Computed values

Task: estimate the PBEsol result for Fe₂SnSi₃ in I4mm.
Answer: unit cell volume 164.9 Å³, number of atoms in the cell 12 and volume per atom 13.74 Å³